Calculated properties

ilmenite-type SnMgO3 (space group R-3)
functional: HSE06 with spin-orbit coupling where it matters, at 300 K
electron density-of-states effective mass (HSE06): 0.32 m_e